Calculated properties

* vacancy-ordered double perovskite rubidium hexachlorostannate: DFT (r2SCAN) unit cell volume 1054 Å³, number of formula units Z 4
* 3R-niobium disulphide: HSE06+D3(BJ) unit cell volume (hexagonal axes) 162.2 Å³, number of atoms in the cell 9